Computed values

Formula, Space group, Functional, Remark, Result
ordered Cd0.6Zn0.4Se0.6Te0.4, #8, r²SCAN, -, unit cell volume (20 atoms) 572.6 Å³
Cs4CdZnPb2, C2/m, r²SCAN, -, unit cell volume 748.8 Å³; number of atoms in the cell 16
AmClF, #129, r²SCAN, -, unit cell volume (6 atoms) 118.0 Å³; volume per atom 19.66 Å³
MnGe2, #140, revTPSS, -, conventional cell volume 170.5 Å³; number of atoms in the cell 12
SnPbGe2F8, P1, rVV10, -, volume of the unit cell 192.7 Å³; number of atoms in the cell 12
Ba2SrCdTe4, P2/m, r²SCAN, -, cell volume V (8 atoms) 306.9 Å³
CaPbTi2O6, #25, GGA-PBE, -, unit cell volume 135.7 Å³; number of formula units Z 1
Zr6TiV3Ag2, #107, GGA-PBEsol, doubtful, volume of the conventional unit cell (24 atoms) 446.3 Å³; volume per atom 18.60 Å³
PbSi7C8, #156, MACE-MPA-0 (machine-learned potential), -, volume of the unit cell (Z = 1) 184.7 Å³
Ba2LaNbO6, #12, r2SCANh, -, cell volume 321.8 Å³; number of formula units Z 2; volume per atom 16.09 Å³
SrAg2S2, #141, GGA-PBEsol, -, unit cell volume (Z = 4) 458.6 Å³
CrNb3C2N2, #156, GAM, -, cell volume (8 atoms) 83.31 Å³
ordered In2Se0.5S0.5, #6, HSE06, -, cell volume 156.2 Å³; number of atoms in the cell 6
Sn2SSe, #166, GGA-PBE, -, unit cell volume (hexagonal axes) 315.2 Å³; number of formula units Z 3; volume per atom 26.26 Å³
RuIr, #123, SevenNet-l3i5 (machine-learned potential), -, volume of the conventional unit cell 28.59 Å³; number of atoms in the cell 2
LiCdPTe4, #82, HSE12, -, volume of the unit cell 478.8 Å³; number of atoms in the cell 14
rock-salt AlAs, Fm-3m, PET-OMAD-S (machine-learned potential), -, unit cell volume (Z = 4) 144.1 Å³
W3MoSe7Te, #156, GFN1-xTB (tight binding), -, volume of the unit cell 228.6 Å³; number of formula units Z 1; volume per atom 19.05 Å³
HgZnCdSSe2, P1, r2SCAN+SOC, -, unit cell volume (6 atoms) 153.5 Å³
MnNbBr6, P312, r2SCAN+U+rVV10, -, unit cell volume (Z = 1) 232.8 Å³; volume per atom 29.10 Å³
Ni16Pt15AuGe7Si24B, #1, r²SCAN, -, volume of the unit cell 882.6 Å³; number of atoms in the cell 64; volume per atom 13.79 Å³
HfPtTe4, C2/m, r2SCAN+D3(BJ), -, unit cell volume (12 atoms) 352.3 Å³; volume per atom 29.36 Å³
gamma-CuTi-type TiAg, -, r²SCAN, -, volume of the unit cell 68.57 Å³; number of atoms in the cell 4; volume per atom 17.14 Å³
CdZnTe2, #122, PET-MAD-S 1.6 (machine-learned potential), -, unit-cell volume 506.4 Å³; number of formula units Z 4
Ti2Nb4Ni5Ru, #107, r²SCAN, -, volume of the conventional unit cell 337.5 Å³; number of formula units Z 2
MgIn2S2Te2, C2, PBE0-1/3, -, conventional cell volume 429.4 Å³; number of formula units Z 2
CsRb3H4, #221, GGA-PBE, -, unit cell volume 231.7 Å³; number of formula units Z 1; volume per atom 28.97 Å³
Li4Nb3V5O16, #8, PBE+U, -, conventional cell volume 623.3 Å³; number of atoms in the cell 56
HfSTe, #156, PBE+D3(BJ), -, cell volume V (Z = 1) 75.39 Å³
CrNi4Ru, #12, r²SCAN, -, volume of the unit cell (12 atoms) 135.7 Å³
monoclinic potassium hexabromostannate, -, GGA-PBE, -, cell volume 653.4 Å³; number of atoms in the cell 18
ZnSnSSe, #166, GGA-PBEsol, -, unit cell volume (hexagonal axes) 500.1 Å³; number of atoms in the cell 24